DFT results

Compound; Method; Remark; Separation from the next energy level [meV]
+0.6%-strained InP with Be impurities at a density of 2×10¹⁴ cm⁻³; VASP (r2SCAN); the next with an even envelope; 25.7